Computed values

Calculations on orthorhombic PdMg₂Sr in Cmcm, No. 63 with r2SCAN meta-GGA yield a unit-cell volume (16 atoms) of 405.7 Å³.
Calculations on tetragonal HgZnPd₂Pt₈ in I4/mmm, No. 139 with MACE-MPA-0 (machine-learned potential) yield a unit cell volume of 379.1 Å³ and a number of formula units Z of 2.
Calculations on Mg2CdI6 in C2/m with MACE-MPA-0+D3(BJ) (machine-learned potential) yield a volume of the conventional unit cell (Z = 2) of 620.3 Å³ and a volume per atom of 34.46 Å³.
Calculations on trigonal In₂N in P3̄m1, No. 164 with r2SCAN+rVV10 yield a volume of the unit cell of 117.8 Å³, a number of formula units Z of 2 and a volume per atom of 19.63 Å³.
Calculations on hexagonal PdBa in P6₃/mmc, No. 194 with HSE06 hybrid DFT yield a cell volume of 126.3 Å³, a number of formula units Z of 2 and a volume per atom of 31.58 Å³.
With r2SCAN+rVV10, we obtain for petedunnite (CaZnSi2O6) in C2/c a conventional cell volume of 438.6 Å³ and a number of atoms in the cell of 40.
Calculations on tetragonal Zn₅Te₄Se in I4̄, No. 82 with r2SCAN+rVV10 yield a volume of the unit cell (20 atoms) of 537.6 Å³.
With r2SCAN meta-GGA, we obtain for Mn2TiO6 in Pnnm a volume of the unit cell (Z = 2) of 172.6 Å³ and a volume per atom of 9.590 Å³.